Simulation summary

We ran r²SCAN on Sc4AuCSb (Cmcm) and found that its wavelength (dip in reflectance) is 420 nm and its reflectance (dip in reflectance) is 38 %.
When calcium carbide (CaC2) (I4/mmm) (-3.6% (110) biaxial strain, out-of-plane dimension fixed) is calculated with PBEsol, the hole mass (harmonic mean over directions) is 1.726 m_e, the energy relative to the unstrained cell is 28.93 meV/atom and the mean in-plane stress, positive in tension is -9.083 GPa.
When V3Ta2NbC6 (P4mm) is calculated with SevenNet-0 (machine-learned potential), the lowest optical phonon at the zone centre (negative if imaginary) is 50.39 cm⁻¹.
We ran r2SCAN+rVV10 on Er7IrI12 (R-3) and found that its bulk modulus is 23 GPa.
When SrLa3Rh8 (R3m) is calculated with r²SCAN, the colour CIELAB (L*) is 81, the colour CIELAB (a*) is 5, the colour CIELAB (b*) is 8 and the colour CIELAB (C*) is 9.
When Na5IO4Cl2 (Amm2) is calculated with r²SCAN, the calculated least direct gap is 3.72 eV and the calculated band gap with spin-orbit coupling is 3.69 eV.
We ran r²SCAN on Ca3Hf2NbN6 (C2/m) and found that its volume is 12.6 Å³/atom.
When MnNb2Te6 (C2/m) is calculated with r2SCAN+rVV10, the net magnetic moment is 0.00 μB/atom.
We ran r²SCAN on hexagonal WC (P-6m2) (at 600 K) and found that its median free path (heat carriers) is 240 nm, its median speed (heat carriers) is 3.1 km/s and its median lifetime (heat carriers) is 61 ps.
When C14H14CoO7 (C2/c) is calculated with r2SCAN+rVV10, the field gradient Vzz (Co) is 11.3 ×10²¹ V/m², the field gradient's asymmetry (Co) is 0.75, the quadrupole coupling size (Co) is 114 MHz and the highest NQR line (Co) is 23.0 MHz.
When interstitial H in Ca2LaNbO6 (R3) (in the growth that favours it most) is calculated with r2SCAN with HSE06 band edges, the formation energy with Fermi level in mid gap is 0.54 eV.
When TlSeS (C2) is calculated with r2SCAN+rVV10, the mean electron effective mass is 0.33 m_e.
When Ti4GeC2S (P-6m2) is calculated with PET-OMat-S (machine-learned potential), the lowest optical phonon at the zone centre (negative if imaginary) is 111.6 cm⁻¹.
When Mg2Ru3O8 (C2/m) is calculated with MACE-MPA-0 (machine-learned potential) (remark: doubtful: the cell is unstable against strain in DFT), the bulk modulus is 108 GPa.
When Ti on Si's site in SrTiSiO5 (C2/c) (in the growth that favours it most) is calculated with r2SCAN with HSE06 band edges (remark: further charges may be stable), the formation energy with Fermi level at valence band top (charge 0) is 0.54 eV.
We ran r²SCAN on Hf2AlC MAX phase and found that its shear modulus is 114 GPa and its Young's modulus is 271 GPa.
When chalcopyrite CdSnSb2 is calculated with r2SCAN+rVV10, the nearest neighbours (Cd–Sb) is 2.81 Å and the nearest neighbours (Sn–Sb) is 2.82 Å.
We ran r²SCAN on aluminum fluoride (AlF3) (Cmcm) and found that its thermal pressure at 300 K (a) is 1.4 MPa/K, its thermal pressure at 300 K (b) is 1.6 MPa/K and its thermal pressure at 300 K (c) is 1.8 MPa/K.
We ran r²SCAN on EuI3O9 (P2_1/c) and found that its effective density of valence states at 300 K is 1.1e+20 per cm³, its distance to the next valence band of its spin is 0.00 eV and its distance to the valence top of the other spin is 0.05 eV.
When Ag2HgCdF8 (F222) is calculated with r²SCAN, the magnetisation is 0.14 T.
We ran PET-OMat-S+D3(BJ) (machine-learned potential) on Be4ZnSe5 (I-4m2) and found that its formation energy is -0.74 eV/atom.
When RaSnF6 (R-3) is calculated with PBEsol, the elastic constant C33 is 96.84 GPa, the elastic constant C44 is 14.70 GPa, the Poisson's ratio (Hill average) is 0.227, the longitudinal speed of sound in a polycrystal is 3.167 km/s, the transverse speed of sound in a polycrystal is 1.883 km/s and the elastic Debye temperature is 249.2 K.
We ran r2SCAN+rVV10 on the cubic PbTiO3(100)/InBr(010) interface and found that its work of separation is 0.545 J/m², its shortest distance across is 2.57 Å and its interface dipole is -0.0372 eV.
When TiNb14Ir (Cmmm) is calculated with r²SCAN, the electrons per atom (filled shells, Ti 3d) is 2.8, the band centre from the Fermi level (filled shells, Ti 3d) is -1.31 eV, the electrons per atom (filled shells, Nb 4d) is 4.2, the band centre from the Fermi level (filled shells, Nb 4d) is -1.74 eV, the electrons per atom (filled shells, Ir 5d) is 7.8 and the band centre from the Fermi level (filled shells, Ir 5d) is -3.49 eV.